Within HSE, a selenium-for-arsenic substitution (Se<sub>As</sub>) in Sr<sub>3</sub>SnAs<sub>4</sub> (space group Pnma, orthorhombic) (Wyckoff position 4c at (0.18, 0.25, 0.79)) (remark: further charges may be stable) is found to have a transition level above valence band (+1/0) of 1.14 eV and a transition level below conduction band (+1/0) of 0.01 eV.

Within r²SCAN, a fluorine-for-oxygen substitution (F<sub>O</sub>) in a-Si<sub>36.36</sub>N<sub>18.18</sub>O<sub>45.45</sub> (site-to-site average) (remark: the same calculation in HSE06 failed its lab check in oxides; a learned potential made the glass) is found to have a transition level above valence band (+1/0) of 2.25 eV, a transition level above valence band (0/-1) of 2.95 eV and a transition level above valence band (+1/-1) of 2.60 eV.